Calculated properties

TiTa3Fe8 (R3m) by DFT-r2SCAN -> states at the Fermi level per eV per atom of its element (Ti 3d) 0.88, states at the Fermi level per eV per atom of its element (Ta 5d) 1.37, states at the Fermi level per eV per atom of its element (Fe 3d) 0.59
La2Cu2AsO2S (P4mm) by DFT-r2SCAN -> electrons per atom (filled shells, La 5d) 1.3, band centre from the Fermi level (filled shells, La 5d) -3.89 eV, electrons per atom (filled shells, La 4f) 0.2, band centre from the Fermi level (filled shells, La 4f) -2.92 eV, electrons per atom (filled shells, Cu 3d) 9.7, band centre from the Fermi level (filled shells, Cu 3d) -2.63 eV